formula  space group  system  functional  remark  result  experiment
Hf3Mn7Fe2  R-3m  -  DFT-r2SCAN  -  calculated E_g^SOC 0.00 eV  -
PdMo4Ti5  P4/mmm  -  DFT-r2SCAN  -  real part of the dielectric constant at a wavelength of 633 nm -4.6; imaginary relative permittivity (2nk) at 633 nm 19  -
SrLi2GeS4  I-42m  -  DFT-HSE06  -  calculated E_gap 3.2 eV  band gap 3.75 eV (tetragonal)
AgAl3As2Te2  P-4m2  Te vacancy, in the growth that favours it most  r2SCAN+rVV10 with HSE06 band edges  further charges may be stable  energy of defect formation with the Fermi level at the gap centre 1.37 eV  -
FeLa2RaS5  I4/mcm  -  r2SCAN + spin-orbit coupling  -  magnetocrystalline anisotropy energy per unit volume 0.046 MJ/m³; E_MAE 0.064 meV per magnetic atom  -
NiPdB  Fdd2  -  DFT-r2SCAN  -  resistivity × MFP, worst axis 17.2 ×10⁻¹⁶ Ω m²  -
AgAu3S2  R-3m  holes  r2SCAN + spin-orbit coupling  -  Seebeck coefficient (1e+18 cm⁻³ doping, 900 K) 783 μV K⁻¹; Seebeck coefficient (1e+19 cm⁻³ doping, 900 K) 585 μV K⁻¹; Seebeck coefficient (1e+20 cm⁻³ doping, 900 K) 392 μV K⁻¹; Seebeck coefficient (1e+21 cm⁻³ doping, 900 K) 219 μV K⁻¹  -
LaBO3  Pnma  hole carriers  HSE06 + spin-orbit coupling  -  Seebeck coefficient (1e+18 cm⁻³ doping, 900 K) 797 μV K⁻¹; Seebeck coefficient (1e+19 cm⁻³ doping, 900 K) 598 μV K⁻¹; Seebeck coefficient (1e+20 cm⁻³ doping, 900 K) 400 μV K⁻¹; Seebeck coefficient (1e+21 cm⁻³ doping, 900 K) 201 μV K⁻¹  -
PtTl2Cl6  Fm-3m  -  r2SCAN + spin-orbit coupling  -  intrinsic thermopower at 900 K -488 μV K⁻¹  -
Th3C2Br  P63/mmc  -  the bands' velocities (r2SCAN, with PBEsol's spin-orbit correction)  -  ħω_p (r²SCAN) 2.47 eV  -
F-43m AlSb(100) on F-43m ZnTe(100), fit 2  -  -  DFT-HSE06  -  valence band offset E_v(AlSb) − E_v(ZnTe) 0.12 eV  -
GaLiSiF6  P312  -  DFT-r2SCAN  -  valence-band hole effective mass within the ab plane 2.1 m_0; c-axis hole effective mass 1.1 m_0  -
ZnPt6Fe  P4/mmm  -  r2SCAN + spin-orbit coupling  -  magnetocrystalline anisotropy energy per unit volume 1.29 MJ/m³; E_MAE 0.94 meV per magnetic atom; magnetocrystalline anisotropy field μ₀H_A 6.9 T; hardness parameter κ 2.70; theoretical (BH)_max 44 kJ/m³; spin magnetization 0.47 T  -
Bi4Ag2Au  C2/m  on the lattice of AuAg2Sn4  DFT-HSE06  -  DOS within ~0.2 eV of E_F 0.309 states/eV per atom  -
GaIn5N2As4  Cm  -  DFT-r2SCAN  -  calculated E_gap 0.0 eV  -
MgMnZrS4  Imma  -  DFT-r2SCAN  -  net magnetization 0.0 μ_B/atom  -